Calculated properties

C2N3S3 (P21/c) was studied in r2SCAN+rVV10, where its average Bader volume of C equals 7.9 Å^3, its average Bader volume of N equals 15.2 Å^3 and its average Bader volume of S equals 19.6 Å^3. Within r2SCAN + spin-orbit coupling, Ta2NiSe7 (C2/m) (remark: The undoped crystal's own electrons and holes change the coefficient by 10 μV/K or more up to 10²⁰ per cm³ at 300 K, up to 10²¹ at 600 K and up to 10²¹ at 900 K, and the second set's often at heavier doping and lower temperature too. Those values, of which some even have their sign reversed, hang on the overlap, and on giving electrons and holes the same relaxation time. r2SCAN can close a real gap. HSE06 gives these bands no gap) is found to have a Seebeck coefficient α (undoped, direction of maximum σ, T = 300 K) of -21 uV/K, a Seebeck coefficient α (undoped, direction of maximum σ, T = 600 K) of -22 uV/K, a Seebeck coefficient α (undoped, direction of maximum σ, T = 900 K) of -22 uV/K, a thermoelectric power of the undoped crystal along its second-best conducting axis at room temperature of 25 uV/K, a thermoelectric power of the undoped crystal along its second-best conducting axis at 600 K of 60 uV/K and a thermoelectric power of the undoped crystal along its second-best conducting axis at 900 K of 86 uV/K. W3MoSe4S4 (P-6m2) was studied in HSE06 + spin-orbit coupling, where its Seebeck coefficient at zero doping and T = 600 K equals -248 uV/K and its Seebeck coefficient at zero doping and T = 900 K equals -201 uV/K. Within r2SCAN, InZn2As2 (No. 164) is found to have a compression modulus of 60 GPa. Within r2SCAN+U+rVV10 and HSE06, MnN2F4 (No. 12) is found to have an ion-clamped dielectric constant of 2.30, an ionic permittivity of 1.93, a refraction index of 1.52, a linear birefringence of 0.236, a reflectivity below the band gap of 0.042 and an electronic contribution to the polarizability of 7.09 Å³ per formula unit. Within r2SCAN, Zr2CaF10 (No. 15) is found to have a bulk-to-shear modulus ratio of 2.25, a longitudinal sound velocity of 4.64 km/s, a sound velocity vT (shear mode) of 2.45 km/s, an average sound speed v_avg of 2.74 km/s, a TD of 336 K and a minimum lattice thermal conductivity κ_min of 0.90 W/mK. Substitutional In on the Cd site in ZnHgCd2Se4 (No. 38) (1 in 8) was studied in r2SCAN, where its computed largest energy gap near the Fermi level equals 0.477 eV and its computed occupied-unoccupied gap equals 0.000 eV. SiO2 (P6222) was studied in G0W0+BSE, where its EB of the lowest-lying direct exciton equals 1.157 eV and its refractive index at 589 nm including excitonic effects equals 1.524. Experimentally, it has a refractive index of 1.54 (high (β) quartz, at 589 nm, average over directions, high-temperature form). Experimentally, SiO2 (α-quartz, P3121) has an exciton binding energy of 0.6 eV (single crystal, approximate, absorption edge minus first exciton peak). Within r2SCAN, Zn3Ni2La4 (No. 10) is found to have a plasma frequency of 3.28 eV, a √⟨v_F²⟩ of 3.68 ×10⁵ m/s, a ρ0 × λ of 17.7 ×10⁻¹⁶ Ω m², a lowest Drude plasma frequency of 2.62 eV, a largest intraband plasma frequency of 3.95 eV and a figure of merit ρλ along the optimal transport axis of 12.5 ×10⁻¹⁶ Ω m². Within GW (G0W0@r2SCAN), PdNa2H4 (No. 139) is found to have a computed largest energy gap near the Fermi level of 3.955 eV and a computed occupied-unoccupied gap of 3.955 eV. Within r2SCAN+rVV10, C2PN3Cl4 (Cmcm) is found to have a conduction-band effective mass along c of 3.9 mₑ, a b-axis electron effective mass of 6.6 mₑ and an electron effective mass along [100] of 10 mₑ. Within r2SCAN, the (010) face of CoTiB3 (No. 63) (outermost layer Co, subsurface B) is found to have a Δz of surface Co (positive away from the slab center) of -0.09 Å. Within r2SCAN+rVV10, Rb2SbCl3F2 (No. 2) is found to have a stiffness coefficient c11 of 30.1 GPa, a stiffness coefficient c12 of 15.0 GPa, a stiffness coefficient c13 of 16.6 GPa, a stiffness coefficient c22 of 29.3 GPa, a stiffness coefficient c23 of 16.9 GPa and a stiffness coefficient c33 of 37.4 GPa. ordered Al0.5In0.5Pt (No. 63) was studied in r2SCAN, where its mass density equals 12.59 g/cc, its mean nearest-neighbour distance equals 2.591 Å, its cell parameter a equals 5.555 Å, its unit cell dimension b equals 12.35 Å, its c equals 4.093 Å and its mean bond length between the Al site and its 12 nearest neighbours equals 2.827 Å. Pt12Zn3Mn (No. 229) was studied in WC, where its computed band gap equals 0.00 eV. Sn4Cd3ZnBa4 (No. 44) was studied in PBEsol, where its polycrystalline transverse sound velocity equals 1.993 km/s and its Debye temperature (elastic) equals 206.4 K.